Calculations on Dy3Ru4Si12 [Cmce] with r2SCAN yield a conventional cell volume (76 atoms) of 1210 Å³.
Calculations on Ga3Zn intermetallic [Pm-3m] with PBEsol yield a cell volume V (4 atoms) of 66.91 Å³.
With r2SCAN, we obtain for Pd3In2 intermetallic [P-3m1] a unit cell volume (Z = 1) of 94.79 Å³.
With SevenNet-0 (machine-learned potential), we obtain for GdAuOSe [P4/nmm] a volume of the unit cell of 152.4 Å³ and a number of formula units Z of 2.
Calculations on trisilver phosphate (Ag3PO4) [Cm] with LDA yield a volume of the unit cell of 208.5 Å³, a number of formula units Z of 2 and a volume per atom of 13.03 Å³.
With r2SCAN, we obtain for radium barium niobium oxide (RaBa3Nb2O9) [P321] a volume of the conventional unit cell of 256.4 Å³ and a number of atoms in the cell of 15.
With RPBE, we obtain for InGaAl2As2Sb2 [Pm] a unit cell volume of 232.6 Å³ and a number of formula units Z of 1.
Calculations on cesium zinc tin telluride (Cs2ZnSnTe4) [I-42m] with PBEsol yield a unit cell volume of 587.0 Å³ and a number of formula units Z of 2.
Calculations on BaPdAu2 intermetallic [R-3m] with LDA yield a cell volume (hexagonal axes, 12 atoms) of 289.0 Å³.
With PET-OMat-S (machine-learned potential), we obtain for niobium chromium silicide (NbCr2Si) [Ama2] a volume of the conventional unit cell (Z = 4) of 213.9 Å³.
With PET-OMat-S (machine-learned potential), we obtain for rock-salt PbSe [Fm-3m] a volume of the conventional unit cell (8 atoms) of 240.3 Å³.
With PBEsol, we obtain for magnesium zinc selenide (MgZn3Se4) [Pm-3m] a unit cell volume of 149.9 Å³ and a number of formula units Z of 1.
With SevenNet-l3i5 (machine-learned potential), we obtain for ordered Zr0.25Ti0.75Si2 [C222] a cell volume (24 atoms) of 354.3 Å³.
Calculations on potassium lithium phosphide (KLi2P) [P6/mmm] with HSE06 yield a volume of the unit cell of 104.5 Å³, a number of formula units Z of 1 and a volume per atom of 26.12 Å³.
With LDA, we obtain for α-CsReO4 [I41/amd] a volume of the conventional unit cell (Z = 4) of 462.3 Å³ and a volume per atom of 19.26 Å³.
With LDA, we obtain for wurtzite zinc telluride a unit cell volume of 111.9 Å³, a number of formula units Z of 2 and a volume per atom of 27.97 Å³.